Computed values

constrained RPA (on r²SCAN's bands without spin) run on double perovskite Sr2ErRuO6 finished: J_H (cRPA, frontier d bands) = 0.25 eV, ion-to-ion electron-transfer cost over the orbitals' spread due to hopping = 3.45, U/W (cRPA, frontier d bands) = 2.50, cRPA Hubbard U for the frontier d bands = 2.7 eV
constrained RPA (on r²SCAN's bands without spin) run on cubic SrVO3 (Pm-3m) finished: J_H (cRPA, frontier d bands) = 0.44 eV, ion-to-ion electron-transfer cost over the orbitals' spread due to hopping = 1.05, U/W (cRPA, frontier d bands) = 1.47, cRPA Hubbard U for the frontier d bands = 3.7 eV